Calculated properties

Q: What does r2SCAN+U+rVV10 give for Cs3LiCo2Br8 (P-3m1)?
A: The magnetization M is 0.00 μ_B/atom.

Q: What does DFT (PBEsol) give for VFe2 (I4/mmm, tetragonal) (remark: doubtful)?
A: The magnetization M is 1.07 μ_B/atom.

Task: estimate the DFT (r2SCAN) result for Mg3NiO4 (R-3m, rhombohedral) (remark: the magnetic order is undecided).
Answer: magnetization M 0.25 μ_B/atom

Task: estimate the r2SCAN+U result for KTlCu2F6 (I422, tetragonal).
Answer: magnetization M 0.00 μ_B/atom

Task: estimate the DFT (r2SCAN) result for BaHfN2 (P4/nmm, tetragonal).
Answer: magnetization M 0.00 μ_B/atom

Q: What does DFT (r2SCAN) give for Ce5PuN6 (C2/m, monoclinic)?
A: The magnetization M is 0.00 μ_B/atom.

Q: What does r2SCAN+U+rVV10 give for Mn5GeBr12 (C2/m, monoclinic)?
A: The magnetization M is 0.28 μ_B/atom.

Task: estimate the HISS result for VWO5 (Amm2, orthorhombic) (on the lattice of RuWO5).
Answer: magnetization M 0.14 μ_B/atom

Task: estimate the DFT (r2SCAN) result for FePt4 (I4/m, tetragonal).
Answer: magnetization M 0.96 μ_B/atom

Task: estimate the DFT (r2SCAN) result for TmPt2B (P6_222, hexagonal) (remark: 4f moments left out).
Answer: magnetization M 0.00 μ_B/atom

Task: estimate the DFT (r2SCAN) result for Sc4TiAu5 (P4/mmm, tetragonal).
Answer: magnetization M 0.15 μ_B/atom

Q: What does r2SCAN+rVV10 give for Rb2TlUTe4 (P2/m)?
A: The magnetization M is 0.00 μ_B/atom.

Task: estimate the DFT (r2SCAN) result for Sc2GaN3 (P-3m1, trigonal).
Answer: magnetization M 0.00 μ_B/atom

Q: What does TASK give for perovskite TlMnF3 (+2% uniaxial strain along [001])?
A: The magnetization M is 0.00 μ_B/atom.

Task: estimate the MS-PBEl result for SrCrFeP2 (I-4m2).
Answer: magnetization M 0.69 μ_B/atom

Task: estimate the DFT (r2SCAN) result for perovskite LaInO3.
Answer: magnetization M 0.00 μ_B/atom